## monolayer Mo0.25W0.75Te2 stacked on monolayer WSSe
r2SCAN+rVV10 with HSE06 band edges results
remark: this method failed a lab check: barrier for holes
hole barrier from the lower sheet into the upper: -0.385 eV

## monolayer SnSe2 stacked on monolayer Bi2Te2Se
r2SCAN+rVV10 with HSE06 band edges results
remark: this method failed a lab check: barrier for holes
hole barrier from the lower sheet into the upper: 0.775 eV

## monolayer WTeS stacked on monolayer WSSe
r2SCAN+rVV10 with HSE06 band edges results
remark: this method failed a lab check: barrier for holes
hole barrier from the lower sheet into the upper: 0.771 eV

## monolayer PtTe2 stacked on monolayer In2Se3-tet
r2SCAN+rVV10 with HSE06 band edges results
remark: this method failed a lab check: barrier for holes
hole barrier from the lower sheet into the upper: -0.902 eV

## ZrSe2 on MoSeTe
r2SCAN+rVV10 with HSE06 band edges results
remark: unreliable, as it has next to no gap; this method failed a lab check: barrier for holes
hole barrier from the lower sheet into the upper: 0.796 eV

## monolayer PtTeS stacked on monolayer PtSSe
r2SCAN+rVV10 with HSE06 band edges results
remark: this method failed a lab check: barrier for holes
hole barrier from the lower sheet into the upper: 0.257 eV

## PtTeS on MoS2
r2SCAN+rVV10 with HSE06 band edges results
remark: this method failed a lab check: barrier for holes
hole barrier from the lower sheet into the upper: 0.224 eV

## monolayer Mo0.75W0.25S2 stacked on monolayer WTeS
r2SCAN+rVV10 with HSE06 band edges results
remark: this method failed a lab check: barrier for holes
hole barrier from the lower sheet into the upper: 0.140 eV